{"compound": "Sn2HfSiO8", "space_group": "No. 3", "method": "SevenNet-0 (machine-learned potential)", "bulk modulus [GPa]": 198}
{"compound": "TiMo3", "space_group": "No. 123", "method": "DFT (PBEsol)", "bulk modulus [GPa]": 237}
{"compound": "Hf3AlC2 MAX phase", "method": "DFT (r2SCAN)", "bulk modulus [GPa]": 165}
{"compound": "half-Heusler TiNiGe", "space_group": "No. 216", "method": "DFT (LDA)", "bulk modulus [GPa]": 175}